We ran DFT-r2SCAN on Nb2V4C3P3 in C2/c and found that its unscreened plasma frequency is 3.48 eV, its r.m.s. Fermi speed is 3.64 ×10⁵ m/s, its ρ0λ product is 15.6 ×10⁻¹⁶ Ω m², its lowest plasma frequency ωp is 3.34 eV, its ωp,max is 3.68 eV and its ρλ product along the best axis is 14.6 ×10⁻¹⁶ Ω m².